DFT results

r²SCAN+rVV10 run on Co2NiCaO6 (No. 63) finished: lattice contribution to the thermal conductivity along a at 300 K (Boltzmann transport, r2SCAN functional) = 47.22 W/(m·K), component of the lattice thermal conductivity tensor along b at 300 K (DFT-r2SCAN, BTE) = 51.83 W/(m·K), κL along c at 300 K (r2SCAN-BTE) = 9.40 W/(m·K), mean free path above which phonons carry half of the heat at 300 K (Boltzmann transport, r²SCAN) = 53.9 nm, isotopically pure average lattice thermal conductivity at 300 K (r2SCAN, BTE) = 37.14 W/(m·K), fractional four-phonon contribution to the inverse lifetime of heat-carrying phonons at 300 K from Boltzmann transport theory at the r2SCAN level = 5.0 %